1. orthorhombic Ag2Au3Al (Cmmm, orthorhombic): r²SCAN unscreened plasma frequency 7.27 eV, r.m.s. Fermi speed 11.3 ×10⁵ m/s, product of resistivity and mean free path 10.7 ×10⁻¹⁶ Ω m², ħω_p,min 7.04 eV, maximum Drude plasma frequency 7.52 eV, product of resistivity and electron mean free path along the most favourable axis 9.99 ×10⁻¹⁶ Ω m²
2. rhombohedral Y6Te3Se2 (R-3m, rhombohedral): r2SCAN+rVV10 unscreened plasma frequency 2.15 eV, r.m.s. Fermi speed 3.56 ×10⁵ m/s, product of resistivity and mean free path 41.5 ×10⁻¹⁶ Ω m², ħω_p,min 1.34 eV, maximum Drude plasma frequency 2.45 eV, product of resistivity and electron mean free path along the most favourable axis 33.1 ×10⁻¹⁶ Ω m²
3. Heusler HoPd2Sn: r²SCAN unscreened plasma frequency 4.69 eV, r.m.s. Fermi speed 6.02 ×10⁵ m/s, product of resistivity and mean free path 14.2 ×10⁻¹⁶ Ω m²
4. orthorhombic CaLuNi2Al4 (Amm2, orthorhombic): r²SCAN unscreened plasma frequency 4.19 eV, r.m.s. Fermi speed 5.03 ×10⁵ m/s, product of resistivity and mean free path 15.1 ×10⁻¹⁶ Ω m², ħω_p,min 3.52 eV, maximum Drude plasma frequency 4.97 eV, product of resistivity and electron mean free path along the most favourable axis 11.6 ×10⁻¹⁶ Ω m²
5. Co4ZnGa11 (P2/m): r²SCAN unscreened plasma frequency 2.18 eV, r.m.s. Fermi speed 2.78 ×10⁵ m/s, product of resistivity and mean free path 31.6 ×10⁻¹⁶ Ω m², ħω_p,min 1.66 eV, maximum Drude plasma frequency 2.85 eV, product of resistivity and electron mean free path along the most favourable axis 19.3 ×10⁻¹⁶ Ω m²
6. tetragonal Sr2AgSn (P4/mmm, tetragonal): r²SCAN unscreened plasma frequency 4.66 eV, r.m.s. Fermi speed 8.15 ×10⁵ m/s, product of resistivity and mean free path 19.4 ×10⁻¹⁶ Ω m², ħω_p,min 2.45 eV, maximum Drude plasma frequency 5.43 eV, product of resistivity and electron mean free path along the most favourable axis 14.2 ×10⁻¹⁶ Ω m²
7. Sr3Pd2Zn2P4 (P-3m1): r²SCAN unscreened plasma frequency 3.57 eV, r.m.s. Fermi speed 6.96 ×10⁵ m/s, product of resistivity and mean free path 32.1 ×10⁻¹⁶ Ω m², ħω_p,min 0.18 eV, maximum Drude plasma frequency 4.38 eV, product of resistivity and electron mean free path along the most favourable axis 21.4 ×10⁻¹⁶ Ω m²
8. hexagonal Mg14ZrNi (P-6m2, hexagonal): r²SCAN unscreened plasma frequency 3.60 eV, r.m.s. Fermi speed 5.39 ×10⁵ m/s, product of resistivity and mean free path 23.1 ×10⁻¹⁶ Ω m², ħω_p,min 2.27 eV, maximum Drude plasma frequency 4.10 eV, product of resistivity and electron mean free path along the most favourable axis 18.6 ×10⁻¹⁶ Ω m²
9. orthorhombic NbNiRuPt (Pmmm, orthorhombic): r²SCAN unscreened plasma frequency 4.19 eV, r.m.s. Fermi speed 5.05 ×10⁵ m/s, product of resistivity and mean free path 15.9 ×10⁻¹⁶ Ω m², ħω_p,min 3.48 eV, maximum Drude plasma frequency 5.17 eV, product of resistivity and electron mean free path along the most favourable axis 11.0 ×10⁻¹⁶ Ω m²
10. tetragonal GaTh5Se4 (I4/m, tetragonal): r2SCAN+rVV10 unscreened plasma frequency 3.76 eV, r.m.s. Fermi speed 4.94 ×10⁵ m/s, product of resistivity and mean free path 18.3 ×10⁻¹⁶ Ω m², ħω_p,min 3.13 eV, maximum Drude plasma frequency 4.78 eV, product of resistivity and electron mean free path along the most favourable axis 12.2 ×10⁻¹⁶ Ω m²
11. orthorhombic Ba6MgZn5 (Cmmm, orthorhombic): r²SCAN unscreened plasma frequency 3.88 eV, r.m.s. Fermi speed 5.29 ×10⁵ m/s, product of resistivity and mean free path 17.9 ×10⁻¹⁶ Ω m², ħω_p,min 3.69 eV, maximum Drude plasma frequency 4.10 eV, product of resistivity and electron mean free path along the most favourable axis 15.8 ×10⁻¹⁶ Ω m²
12. Mg2Ir5CuB2 (P4/mbm): r²SCAN unscreened plasma frequency 4.84 eV, r.m.s. Fermi speed 5.66 ×10⁵ m/s, product of resistivity and mean free path 12.9 ×10⁻¹⁶ Ω m², ħω_p,min 2.62 eV, maximum Drude plasma frequency 7.52 eV, product of resistivity and electron mean free path along the most favourable axis 5.66 ×10⁻¹⁶ Ω m²
13. tetragonal LaMg9Pt2 (I4_1/amd, tetragonal): r²SCAN unscreened plasma frequency 2.83 eV, r.m.s. Fermi speed 3.35 ×10⁵ m/s, product of resistivity and mean free path 23.3 ×10⁻¹⁶ Ω m², ħω_p,min 2.49 eV, maximum Drude plasma frequency 2.98 eV, product of resistivity and electron mean free path along the most favourable axis 21.4 ×10⁻¹⁶ Ω m²
14. orthorhombic Nb4VW3 (Pmmm, orthorhombic): r²SCAN unscreened plasma frequency 5.21 eV, r.m.s. Fermi speed 4.53 ×10⁵ m/s, product of resistivity and mean free path 9.25 ×10⁻¹⁶ Ω m², ħω_p,min 4.19 eV, maximum Drude plasma frequency 6.21 eV, product of resistivity and electron mean free path along the most favourable axis 6.89 ×10⁻¹⁶ Ω m²
15. orthorhombic Y6RuZn5 (Cmmm, orthorhombic): r²SCAN unscreened plasma frequency 3.03 eV, r.m.s. Fermi speed 3.68 ×10⁵ m/s, product of resistivity and mean free path 21.1 ×10⁻¹⁶ Ω m², ħω_p,min 2.73 eV, maximum Drude plasma frequency 3.43 eV, product of resistivity and electron mean free path along the most favourable axis 16.4 ×10⁻¹⁶ Ω m²
16. cubic VAu7 (Fm-3m, cubic): r²SCAN unscreened plasma frequency 4.97 eV, r.m.s. Fermi speed 6.49 ×10⁵ m/s, product of resistivity and mean free path 16.3 ×10⁻¹⁶ Ω m², spin polarization of the current -72 %
17. monoclinic Sr2Zn2Ga (C2/c, monoclinic): r²SCAN unscreened plasma frequency 2.73 eV, r.m.s. Fermi speed 3.88 ×10⁵ m/s, product of resistivity and mean free path 27.8 ×10⁻¹⁶ Ω m², ħω_p,min 2.14 eV, maximum Drude plasma frequency 3.17 eV, product of resistivity and electron mean free path along the most favourable axis 21.6 ×10⁻¹⁶ Ω m²
18. rhombohedral VMn11Ga2Al2 (R-3m, rhombohedral): r²SCAN unscreened plasma frequency 3.13 eV, r.m.s. Fermi speed 3.01 ×10⁵ m/s, product of resistivity and mean free path 17.1 ×10⁻¹⁶ Ω m², ħω_p,min 2.87 eV, maximum Drude plasma frequency 3.26 eV, product of resistivity and electron mean free path along the most favourable axis 15.8 ×10⁻¹⁶ Ω m²
19. tetragonal Fe5ZnGa2 (I4/mmm, tetragonal): r²SCAN unscreened plasma frequency 4.70 eV, r.m.s. Fermi speed 4.90 ×10⁵ m/s, product of resistivity and mean free path 12.9 ×10⁻¹⁶ Ω m², ħω_p,min 4.69 eV, maximum Drude plasma frequency 4.70 eV, product of resistivity and electron mean free path along the most favourable axis 12.1 ×10⁻¹⁶ Ω m²
20. rhombohedral Sc2Rh2Zn15 (R-3m, rhombohedral): r²SCAN unscreened plasma frequency 3.33 eV, r.m.s. Fermi speed 4.65 ×10⁵ m/s, product of resistivity and mean free path 22.7 ×10⁻¹⁶ Ω m², ħω_p,min 3.06 eV, maximum Drude plasma frequency 3.81 eV, product of resistivity and electron mean free path along the most favourable axis 18.8 ×10⁻¹⁶ Ω m²
21. hexagonal ScHf3Ti2 (P-62m, hexagonal): r²SCAN unscreened plasma frequency 2.55 eV, r.m.s. Fermi speed 2.98 ×10⁵ m/s, product of resistivity and mean free path 24.2 ×10⁻¹⁶ Ω m², ħω_p,min 2.19 eV, maximum Drude plasma frequency 2.72 eV, product of resistivity and electron mean free path along the most favourable axis 22.5 ×10⁻¹⁶ Ω m²
22. orthorhombic Au3Sb (Pnma, orthorhombic): r²SCAN unscreened plasma frequency 4.35 eV, r.m.s. Fermi speed 6.73 ×10⁵ m/s, product of resistivity and mean free path 18.9 ×10⁻¹⁶ Ω m², ħω_p,min 3.43 eV, maximum Drude plasma frequency 4.80 eV, product of resistivity and electron mean free path along the most favourable axis 16.2 ×10⁻¹⁶ Ω m²
23. cubic chromium (Im-3m, cubic): r²SCAN unscreened plasma frequency 1.98 eV, r.m.s. Fermi speed 4.31 ×10⁵ m/s, product of resistivity and mean free path 57.2 ×10⁻¹⁶ Ω m²
24. monoclinic Ca6AuN3 (P2_1/m, monoclinic): r²SCAN unscreened plasma frequency 1.67 eV, r.m.s. Fermi speed 2.62 ×10⁵ m/s, product of resistivity and mean free path 50.9 ×10⁻¹⁶ Ω m², ħω_p,min 0.32 eV, maximum Drude plasma frequency 2.75 eV, product of resistivity and electron mean free path along the most favourable axis 19.4 ×10⁻¹⁶ Ω m²